Calculated properties

Compound & Symmetry & Case & Method & Remark & Result \\
\hline
TiSi(001) on top of cubic GaN(111)A & - & - & r2SCAN+rVV10 & this method failed a lab check: work of separation & interfacial work of separation 2.88 J m-2 \\
Ag2 Ca1 Se4 & I4$_1$/a & under 4 GPa & r²SCAN & - & ΔV/V$_0$ -10.40 % \\
In2 S1 Sn1 Te2 & P3m1 & in the In$_2$GeSTe$_2$ lattice & r²SCAN & - & softest optical mode frequency at q = 0 (negative if unstable) 35.72 cm⁻¹ \\
Al2 Cr1 S4 & Imma & - & r²SCAN & - & bulk modulus divided by modulus of rigidity 2.12; longitudinal wave velocity 6.95 km/s; transverse elastic wave velocity v$_t$ 3.74 km/s; average speed of sound 4.18 km/s; Debye characteristic temperature 473 K; glass limit of κ$_{lat}$ 1.2 W/(m K) \\
Br1 Cl1 H1 Na3 & P2$_1$/m & - & r2SCAN+rVV10 & - & m$_h$* along [101] 7.1 m_e; hole eff. mass (b direction) 7.1 m_e \\
Ta2O5 & C2 & electrons & r2SCAN+SOC & - & S (600 K, doping 1e+18 cm⁻³) -694 uV/K; S (600 K, doping 1e+19 cm⁻³) -496 uV/K; S (600 K, doping 1e+20 cm⁻³) -302 uV/K; S (600 K, doping 1e+21 cm⁻³) -138 uV/K \\
ordered Sb$_2$Se$_{1.5}$S$_{1.5}$ & Pmc2$_1$ & Ni$_{Sb}$ defect & r2SCAN+rVV10, against HSE06's band edges & - & donor energy level below the bottom of the conduction band 1.06 eV; E$_A$ − E$_V$ 0.43 eV; trap depth of the deepest defect level, relative to the nearest band edge 0.53 eV; defect emission peak energy 0.00 eV; classical carrier capture barrier ΔE$_b$ 0.00 eV \\
Al3 Ru1 Y2 & R-3m & - & r²SCAN & - & V$_{zz}$ at the Y nucleus 3.92 ×10²¹ V/m²; quadrupole asymmetry parameter for yttrium 0.00; V$_{zz}$ at the Ru nucleus 3.12 ×10²¹ V/m²; quadrupole asymmetry parameter for ruthenium 0.00; modulus of the ruthenium nuclear quadrupole coupling e²Qq/h 34.7 MHz; position of the highest-frequency peak in the ruthenium NQR spectrum 10.4 MHz \\
Fe5 Si1 & P-3m1 & - & r²SCAN & - & V$_{zz}$ at the Si nucleus 0.07 ×10²¹ V/m²; quadrupole asymmetry parameter for silicon 0.00 \\
Au1 F1 Sn1 & C2 & - & r²SCAN & - & electronic density of states N(E$_F$) with SO coupling 0.20 per eV per atom \\
Al1 Ir1 O6 Y1 & P-31c & at a temperature of 300 K & r²SCAN & - & upper cut-off frequency enclosing 50% of the integrated spectral thermal conductivity κ(ω) for 100 nm grains 90 cm⁻¹; upper cut-off frequency enclosing 90% of the integrated spectral thermal conductivity κ(ω) for 100 nm grains 203 cm⁻¹ \\
O5 Os1 Sr1 Zn1 & P-1 & - & r²SCAN & - & net μ$_{spin}$ (SOC) 0.36 μB per formula unit \\
NdSe2 & P21/c & - & r2SCAN+rVV10 & - & total (electronic + ionic) dielectric constant 32.1 \\
In2 Se3 Y7 & C2/m & biaxial ε$_∥$ = +1.5%, (001) plane & PET-OMAD-S (machine-learned potential) & - & cell volume per atom 26.6 A^3/atom \\
Cu2InGaTe4 & I-4 & electrons & HSE06+SOC & - & S (900 K, doping 1e+18 cm⁻³) -506 uV/K; S (900 K, doping 1e+19 cm⁻³) -329 uV/K; S (900 K, doping 1e+20 cm⁻³) -204 uV/K; S (900 K, doping 1e+21 cm⁻³) -101 uV/K \\
Ga1 In2 La1 & P4/mmm & - & r²SCAN & - & worst-axis resistivity scaling figure of merit ρ$_0$ × λ 15.8 ×10⁻¹⁶ Ω m² \\
O5 V2 & Cmcm & N$_{O}$ defect, 8f site at (0, 0.25, 0.57) & r2SCAN+rVV10 with HSE06 band edges & - & zero-phonon line for hole capture in charge state -1 2.10 eV; structural relaxation energy after a defect of charge -1 captures a hole 0.76 eV; mean energy of the phonons coupled to hole capture by a centre of charge -1 69 meV; lower bound on the Huang–Rhys factor S for hole capture in charge state -1 11.1; classical hole capture barrier from the configuration coordinate diagram (initial charge -1) 0.59 eV; emission peak energy for radiative hole capture in charge state -1 1.34 eV \\
Ca2 N2 Zn1 & I4/mmm & holes & HSE06+SOC & - & S (300 K, doping 1e+18 cm⁻³) 574 uV/K; S (300 K, doping 1e+19 cm⁻³) 378 uV/K; S (300 K, doping 1e+20 cm⁻³) 196 uV/K; S (300 K, doping 1e+21 cm⁻³) 64 uV/K \\
Ag1 In1 S1 Te1 & Cc & - & GGA-PBEsol & - & arithmetic mean of the Voigt and Reuss shear moduli 15.25 GPa; polycrystalline Young's modulus (Hill) 41.64 GPa; isotropic Poisson ratio (VRH) 0.365; polycrystalline longitudinal elastic wave velocity v$_l$ 3.564 km/s; v$_t$ (polycrystal) 1.641 km/s \\
Cd2 Ge1 Se4 & I-4 & - & r2SCAN+rVV10 & - & E$_{form}$ -0.55 eV atom⁻¹ \\
Hf1 Sn2 & I4/mcm & - & r²SCAN & - & density 8.900 g/cm3; mean NN distance 2.999 Å; unit-cell parameter a 7.197 Å; lattice constant c 5.993 Å; average nearest-neighbor distance at the 10-coordinate Hf site 3.000 Å \\
Rh17 S15 & Pm-3m & - & r²SCAN & - & Rh 4d contribution to N(E$_F$) in states per eV per Rh atom 0.59; S 3p contribution to N(E$_F$) in states per eV per S atom 0.23 \\
La1 O4 Sr1 & Cm & - & r²SCAN & - & incompressibility 67 GPa \\
C1 Cr1 Mo1 N1 (11-20) & P3m1 & 7.0 Å thick layer & LDA & - & electronic DOS in a window of about ±0.2 eV centered on the Fermi energy 0.539 states/eV per atom \\
MnNi2Pt9 & P-3m1 & - & r²SCAN & doubtful: the result may have an error that comes from the set-up or the analysis & maximum zone-centre phonon frequency ω$_{max}$ of the modelled cell 216.4 cm⁻¹ \\
zinc-blende ZnSe & F-43m & N on Se's site next to N on Se's site & HSE & - & complex binding energy (energy released on pairing) for Fermi energy at the valence band edge 3.50 eV; complex binding energy (energy released on pairing) for Fermi energy at mid-gap -0.57 eV; complex binding energy (energy released on pairing) for Fermi energy at the conduction band edge -0.57 eV; complex binding energy (energy released on pairing) for neutral defects 0.19 eV \\
BiCmV$_2$O$_8$ & I-4m2 & - & HSE & - & computed band-gap energy 4.16 eV \\
La1 S6 Sn3 & P2$_1$/m & - & r2SCAN+rVV10 & - & computed band gap with SOC 0.00 eV \\
Cu3InTiTe4 & P21/m & - & r2SCAN+rVV10 & - & V$_{zz}$ at the In nucleus -3.81 ×10²¹ V/m²; quadrupole asymmetry parameter for indium 0.76; modulus of the indium nuclear quadrupole coupling e²Qq/h 71.2 MHz; position of the highest-frequency peak in the indium NQR spectrum 11.3 MHz; V$_{zz}$ at the Ti nucleus -0.53 ×10²¹ V/m²; quadrupole asymmetry parameter for titanium 0.52 \\
Bi1 Ca1 N1 Sr2 & P4/mmm & - & r2SCAN+rVV10 & - & first-order pressure coefficient of the electronic gap -15.8 meV/GPa; computed hydrostatic deformation potential of the gap (dE_g/dlnV) 0.83 eV; computed direct-gap volume deformation potential a$_V$ 0.83 eV; modulus of hydrostatic compression 52.7 GPa \\
Hf1 O6 Pb1 Ra2 & Fm-3m & - & HSE & - & computed smallest direct band-gap energy E$_g$,dir 3.51 eV; computed band gap with SOC 3.40 eV; computed smallest direct gap including spin–orbit coupling (SOC) 3.54 eV \\
Bi1 K1 O8 W2 (110) & C2/c & - & r²SCAN & - & surface energy σ 0.52 J m-2 \\